First-principles data

Cs2(O2)(OH) (space group Fmmm) by r2SCAN → cell volume (48 atoms) 986.4 Å³, volume per atom 20.55 Å³
BeCu$_2$SnSe$_4$ (space group No. 82) by r2SCAN-L → cell volume 349.0 Å³, number of formula units Z 2, volume per atom 21.81 Å³
InAlN$_2$ (space group No. 156) by r2SCAN → cell volume 103.5 Å³, number of formula units Z 2
WMoSe$_4$ (space group No. 38) by GFN1-xTB (tight binding) (remark: doubtful: it relaxed to a cell whose proportions differ from the given one's by over 8%) → cell volume 922.5 Å³, number of formula units Z 8